DFT results

r2SCAN+rVV10 gives C16H20AuN4NaO4S6 [No. 2] an Au 5d electron count per atom (filled states) of 9.1, an occupied Au 5d band center relative to the valence band maximum of -4.94 eV, a C 2p electron count per atom (filled states) of 2.7, an occupied C 2p band center relative to the valence band maximum of -5.75 eV, an O 2p electron count per atom (filled states) of 4.5 and an occupied O 2p band center relative to the valence band maximum of -4.54 eV.
r2SCAN gives Y2Co2In2C [No. 12] an In 5p electron count per atom (filled states) of 2.4, a centre of gravity of the occupied In 5p states with respect to the Fermi energy of -2.36 eV, a C 2p electron count per atom (filled states) of 3.3 and a centre of gravity of the occupied C 2p states with respect to the Fermi energy of -3.98 eV.
r2SCAN+rVV10 predicts that FrAs2S4 [P-1] has an As 4s electron count per atom (filled states) of 1.8, an occupied As 4s band center relative to the valence band maximum of -10.08 eV, an As 4p electron count per atom (filled states) of 2.7, a S 3p electron count per atom (filled states) of 4.5 and an occupied S 3p band center relative to the valence band maximum of -2.49 eV.
r2SCAN gives Ag3InSn2 [Cmcm] a Sn 5s electron count per atom (filled states) of 1.7, a centre of gravity of the occupied Sn 5s states with respect to the Fermi energy of -7.10 eV, a Sn 5p electron count per atom (filled states) of 2.7 and a centre of gravity of the occupied Sn 5p states with respect to the Fermi energy of -3.01 eV.
r2SCAN+rVV10 gives C4H12I5N [No. 15] an I 5p electron count per atom (filled states) of 5.1 and an occupied I 5p band center relative to the valence band maximum of -1.51 eV.
r2SCAN+rVV10 predicts that C8H8I2 [No. 14] has a C 2p electron count per atom (filled states) of 3.1, a H 1s electron count per atom (filled states) of 0.7, an occupied H 1s band center relative to the valence band maximum of -5.56 eV, an I 5p electron count per atom (filled states) of 5.1 and an occupied I 5p band center relative to the valence band maximum of -1.26 eV.
r2SCAN+rVV10 gives Cs3Na2InI6 [No. 12] a Cs 5p electron count per atom (filled states) of 6.0, an occupied Cs 5p band center relative to the valence band maximum of -8.13 eV, an In 5s electron count per atom (filled states) of 2.0, an occupied In 5s band center relative to the valence band maximum of -2.52 eV, an In 5p electron count per atom (filled states) of 1.0 and an I 5p electron count per atom (filled states) of 5.6.
r2SCAN predicts that Sc2NiRh3 [No. 166] has a Sc 3d electron count per atom (filled states) of 1.8, a centre of gravity of the occupied Sc 3d states with respect to the Fermi energy of -2.41 eV, a Ni 3d electron count per atom (filled states) of 8.8, a centre of gravity of the occupied Ni 3d states with respect to the Fermi energy of -2.06 eV, a Rh 4d electron count per atom (filled states) of 8.4 and a centre of gravity of the occupied Rh 4d states with respect to the Fermi energy of -2.92 eV.